{"compound": "Hg5STe4", "space_group": "Imm2", "method": "DFT-LDA", "conventional cell volume [Å³]": 637.5, "number of atoms in the cell": 20}
{"compound": "Ca6CuSn2N", "space_group": "Fm-3m", "method": "r2SCAN meta-GGA", "unit cell volume [Å³]": 1060, "number of atoms in the cell": 40}